VTiN [P31m], spin-orbit: if heavy
functional: linear response in r2SCAN
λ$_{e}$-ph: 0.37

Sn$_{2}$Ba$_{3}$N$_{2}$ [P2$_{1}$/m]
functional: linear response in r2SCAN
λ$_{e}$-ph: 0.20